Computed values

PBE predicts that Heusler Rh2CuSn in No. 225 has an enthalpy of formation of -0.33 eV/atom.